Crystal & Space group & Functional & Result \\
\hline
LaCr(AsO4)2 & P-3m1 & r²SCAN+U & ΔE_hull 90 meV per atom; calculated density 4.66 g/cm^3 \\
MoNa₅O₅ & C2/m, #12 & r²SCAN+U & mean net atomic charge of Na from Bader analysis 0.85 e; mean net atomic charge of Mo from Bader analysis 2.60 e; mean net atomic charge of O from Bader analysis -1.37 e \\